Computed values

WNi4 (I4/m); PET-OMAD-S (machine-learned potential); elastic constant C44 136.8 GPa; highest zone-centre vibration of the computed cell 273.5 cm⁻¹; Poisson's ratio (Hill average) 0.320; longitudinal speed of sound in a polycrystal 5.487 km/s; transverse speed of sound in a polycrystal 2.823 km/s; elastic Debye temperature 419.7 K
rhombohedral Lu6TeO12 (R-3), lattice parameters set to Bi6TeO12 values; SevenNet-l3i5 (machine-learned potential); elastic constant C44 56.85 GPa; Poisson's ratio (Hill average) 0.232; longitudinal speed of sound in a polycrystal 3.093 km/s; transverse speed of sound in a polycrystal 1.828 km/s; elastic Debye temperature 240.4 K